{"compound": "ZnAuRhMg", "space_group": "#47", "method": "r2SCAN", "volume-normalised absorption cross-section of a small spherical particle in water over 400–700 nm [μm²/μm³]": 18, "volume-normalised absorption cross-section of a small spherical particle in water over 700–1350 nm [μm²/μm³]": 5.9}
{"compound": "GaNiTlF6", "space_group": "#149", "method": "LDA", "maximum site-projected spin moment [μB]": 1.657}
{"compound": "Al3Sc3SiN5", "space_group": "#8", "system": "dopants far apart", "method": "PBEsol", "a-axis length [angstrom]": 10.84, "cell length b [angstrom]": 6.542, "lattice parameter c [angstrom]": 9.169, "shortest Si–Si distance [angstrom]": 3.925}
{"compound": "NiEr3Si3", "space_group": "#12", "method": "r2SCAN", "mean Bader effective charge QB of Er [e]": 1.46, "mean Bader effective charge QB of Ni [e]": -0.72, "mean Bader effective charge QB of Si [e]": -1.22}
{"compound": "V3Cr2Ga", "space_group": "P4/mmm", "method": "r2SCAN", "occupation n_3d per V atom": 3.9, "EF-referenced center of mass of the occupied V 3d partial DOS [eV]": -1.72, "occupation n_3d per Cr atom": 5.2, "EF-referenced center of mass of the occupied Cr 3d partial DOS [eV]": -1.75, "occupation n_4s per Ga atom": 1.2, "EF-referenced center of mass of the occupied Ga 4s partial DOS [eV]": -7.15}
{"compound": "chalcopyrite SnCdAs2", "method": "r2SCAN", "remark": "doubtful: differences from other cells or methods may come from unequal k-meshes, smearings or other settings", "lowest q = 0 optical phonon frequency ν_opt (minus sign if imaginary) [cm^-1]": 44.45}
{"compound": "Ru3FeY2", "space_group": "#166", "method": "r2SCAN", "elastic stiffness C11 [GPa]": 216, "elastic stiffness C12 [GPa]": 152, "elastic stiffness C13 [GPa]": 105, "elastic stiffness C33 [GPa]": 219, "elastic stiffness C44 [GPa]": 36.8, "elastic stiffness C14 [GPa]": 5.5}
{"compound": "BaAg2SiO4", "space_group": "I222", "method": "r2SCAN", "elastic stiffness C11 [GPa]": 174, "elastic stiffness C12 [GPa]": 69.9, "elastic stiffness C13 [GPa]": 76.1, "elastic stiffness C22 [GPa]": 124, "elastic stiffness C23 [GPa]": 64.6, "elastic stiffness C33 [GPa]": 121}
{"compound": "RhGeSe4", "space_group": "C2/m", "method": "r²SCAN+rVV10", "elastic stiffness C11 [GPa]": 69.1, "elastic stiffness C12 [GPa]": 45.5, "elastic stiffness C13 [GPa]": 46.1, "elastic stiffness C22 [GPa]": 133, "elastic stiffness C23 [GPa]": 44.2, "elastic stiffness C33 [GPa]": 132}
{"compound": "AuAg2Mg2", "space_group": "#12", "method": "r2SCAN", "V/N [Å³ per atom]": 17.6}
{"compound": "Al2Ba2S5", "space_group": "#15", "method": "r²SCAN+rVV10", "density-of-states mass of conduction electrons [m_e]": 0.74, "effective density of states for electrons at T = 300 K [cm^-3]": 1.6e+19, "energy of the next conduction band above the lowest one [eV]": 0.08, "hole effective mass mh* [m_e]": 2.7, "m*_DOS,h [m_e]": 4.3, "effective density of states in the valence band at 300 K [cm^-3]": 2.3e+20}
{"compound": "Co13Zn3", "space_group": "Amm2", "method": "r2SCAN", "magnetization M [μB per atom]": 1.53}